First-principles data

* Al11O15N(101) surface (P1, triclinic): r²SCAN surface energy 1.99 J/m2
* PaLa2Cs2Se6 (C2/m, monoclinic), at 300 K: r2SCAN+rVV10 median free path (heat carriers) 14 nm, median speed (heat carriers) 1.5 km/s, median lifetime (heat carriers) 10 ps